* Mn2RuC6N6 (No. 162): MACE-MPA-0 (machine-learned potential) (remark: not the ground state) unit-cell volume 220.8 Å³, number of formula units Z 1
* SrCuAs (No. 194): PET-OMAD-S (machine-learned potential) unit cell volume (Z = 2) 130.2 Å³, volume per atom 21.70 Å³
* CsInSbBr7 (No. 8): r²SCAN+rVV10 conventional cell volume (Z = 2) 722.4 Å³
* ZrTiZn (I4mm): r²SCAN+SOC unit-cell volume 109.5 Å³, number of atoms in the cell 6, volume per atom 18.24 Å³
* Y3CuNi2 (No. 123): MACE-MPA-0 (machine-learned potential) conventional cell volume 120.7 Å³, number of formula units Z 1
* Pb2SeTe (No. 123): PET-OMAD-S (machine-learned potential) unit cell volume 124.5 Å³, number of formula units Z 1
* ZrCd7 (No. 225): DFT-r2SCAN unit-cell volume 692.5 Å³, number of atoms in the cell 32
* ScAu2 (No. 139): r²SCAN+D4 unit cell volume 108.7 Å³, number of atoms in the cell 6, volume per atom 18.11 Å³
* ordered Hf0.75Ti0.25O2 (No. 115): DFT-PBE cell volume V (12 atoms) 132.5 Å³, volume per atom 11.04 Å³
* Sc2Se2S (C2/m): DFT-HSE06 unit cell volume 471.8 Å³, number of atoms in the cell 20
* RbBa2SbO (No. 123): ωB97X unit cell volume 164.8 Å³, number of atoms in the cell 5, volume per atom 32.96 Å³
* Ga3Bi5 (No. 31): r²SCAN+rVV10 unit cell volume (Z = 10) 2598 Å³
* CsFeSnS4 (No. 8): r²SCAN+rVV10 cell volume V 418.7 Å³, number of formula units Z 2
* Zr6PdSn (No. 143): DFT-r2SCAN volume of the unit cell 512.3 Å³, number of formula units Z 3
* LiAuO (No. 70): DFT-PBE conventional cell volume 638.7 Å³, number of atoms in the cell 48
* Tl5Sn3Br12 (No. 189): r²SCAN+rVV10 volume of the conventional unit cell 678.4 Å³, number of formula units Z 1
* Sn3C2Ge (P3m1): DFT-PBE unit cell volume 249.1 Å³, number of formula units Z 2
* Ba2RuCoO6 (No. 225): DFT-r2SCAN (remark: doubtful) unit-cell volume 510.4 Å³, number of formula units Z 4
* Y2PdCu (No. 11): DFT-r2SCAN unit cell volume (Z = 2) 176.0 Å³
* Sc2BiFeO6 (No. 146): DFT-PBEsol unit cell volume (hexagonal axes) 362.7 Å³, number of formula units Z 3
* C10H2F4O2S (No. 2): HSE06+D3(BJ) unit cell volume (38 atoms) 460.0 Å³
* GeSi3C4 (P3m1): DFT-PBE cell volume V 87.36 Å³, number of formula units Z 1
* LaSi3 (No. 59): DFT-HSE06 unit cell volume 156.0 Å³, number of formula units Z 2
* Sr3ZrFeRuO9 (No. 156): DFT-PBEsol cell volume (15 atoms) 180.2 Å³
* ordered Hf0.25Zr0.5Ti0.25O2 (No. 10): DFT-PBEsol volume of the conventional unit cell (12 atoms) 144.6 Å³
* NaBO2 (No. 38): DFT-PBE unit cell volume 92.13 Å³, number of formula units Z 2, volume per atom 11.52 Å³
* TaRuAl2 (I-4m2): DFT-r2SCAN volume of the unit cell 120.8 Å³, number of formula units Z 2, volume per atom 15.10 Å³
* CsAgAu2Se2 (No. 15): DFT-PBEsol volume of the conventional unit cell 733.1 Å³, number of formula units Z 4
* Rb3AuI2 (Immm): DFT-r2SCAN volume of the unit cell (Z = 2) 577.0 Å³
* ordered Cd0.5Hg0.25Zn0.25Te (No. 8): Stillinger-Weber (force field) cell volume V (16 atoms) 518.7 Å³, volume per atom 32.42 Å³
* Cd2Al2Se3Te2 (No. 164): vdW-DF3-opt2 cell volume V 247.0 Å³, number of formula units Z 1, volume per atom 27.45 Å³
* HgSnBi2 (No. 123): r²SCAN+rVV10 volume of the unit cell 123.7 Å³, number of atoms in the cell 4, volume per atom 30.92 Å³